First-principles data

- U4BN4 [Cmcm]: DFT-r2SCAN net magnetic moment per formula unit 0.00 μB
- Ag2O [Pmmm]: DFT-PBE net magnetic moment per formula unit 0.00 μB
- Cs2Mn4O9 [I-42d]: DFT-r2SCAN (remark: another spin order may be lower) net magnetic moment per formula unit 12.0 μB
- Rb12GaGe4VS18 [Cm]: r2SCAN+rVV10 net magnetic moment per formula unit 0.00 μB